Simulation summary

Formula  Symmetry  Theory  Result
Mg4Bi3  I-43d  r2SCAN+rVV10  plasma energy 3.23 eV; rms band velocity at the Fermi level 4.08 ×10⁵ m/s; ρ·λ 20.1 ×10⁻¹⁶ Ω m²
tetragonal SnO2 (100) with a SiO2 (001) (I-42d) overlayer  -  r2SCAN+rVV10  interfacial work of separation 1.33 J/m2; shortest interatomic distance across the interface 1.67 Å; interface dipole -0.0489 eV